First-principles data

crystal, symmetry, method, energy released on reaction with solid Cu [eV per Cu atom], first-step mass gain due to Cu uptake [%]
Ti8ON7, No. 225, r2SCAN meta-GGA, 0.00, 0.0